Calculated properties

La3Ge2 (P4/mbm) was studied in r2SCAN (remark: metallic, and in good metals electrons carry most of the heat), where its Debye temperature equals 240 K and its amorphous limit of the lattice thermal conductivity equals 0.50 W m⁻¹ K⁻¹.

When Lu (P63/mmc) is measured, the Debye temperature is 166 K (approximate value). Within HSE06, Lu (#194) is found to have a Debye temperature of 209 K.

In the lab, ZrRh3 (Pm-3m) shows a Debye temperature of 436 K (calorimetric). L12 ZrRh3 (#221) was studied in HSE06+D3, where its Debye temperature equals 495 K.

As measured, Ru (P63/mmc) has a Debye temperature of 580 K (A3). hcp Ru (P63/mmc) was studied in r2SCANh, where its Debye temperature equals 590 K.